When Ti4AgN2 in Cmcm is calculated with DFT (r2SCAN), the daylight through a 10 nm film is 27 %, the width of hyperbolic range is 0.00 eV and the mean interband ε2 from 800 to 2500 nm is 41. When Ba3YSe4 in Cmmm is calculated with r²SCAN+rVV10, the daylight through a 10 nm film is 95 %, the width of hyperbolic range is 0.00 eV and the mean interband ε2 from 800 to 2500 nm is 0.74. We ran DFT (r2SCAN) on La4N3S in R-3m and found that its daylight through a 10 nm film is 80 %, its width of hyperbolic range is 0.23 eV and its mean interband ε2 from 800 to 2500 nm is 9.2. When Sr2AuIn in P21/m is calculated with DFT (r2SCAN), the daylight through a 10 nm film is 51 %, the width of hyperbolic range is 0.00 eV and the mean interband ε2 from 800 to 2500 nm is 33. When Ca8Pd3Au2 in Cmmm is calculated with DFT (r2SCAN), the daylight through a 10 nm film is 44 %, the width of hyperbolic range is 0.00 eV and the mean interband ε2 from 800 to 2500 nm is 36.